Computed values

Calculations on zinc-blende beryllium sulfide (uniaxially strained by +1% along [110]) with PET-OMat-S+D3(BJ) (machine-learned potential) yield a κl,avg (300 K) of 210.8 W/(m K) and a Tr(κL)/3 at room temperature with zero isotopic mass variance of 233.1 W/(m K).